First-principles data

Calculations on Au4Pd4Ge in I4/mmm with HSE12s yield a cell volume V (18 atoms) of 294.2 Å³ and a volume per atom of 16.34 Å³.
With PET-OMat-S (machine-learned potential), we obtain for AuCrO2 in No. 12 (remark: doubtful: it relaxed to a cell whose proportions differ from the given one's by over 8%) a unit cell volume (Z = 2) of 100.9 Å³.
With PBE+U, we obtain for Na2SnCr3O8 in No. 186 a unit cell volume of 327.9 Å³ and a number of formula units Z of 2.
Calculations on Th2NiCu in No. 225 with r2SCAN meta-GGA yield a conventional cell volume (Z = 4) of 349.8 Å³.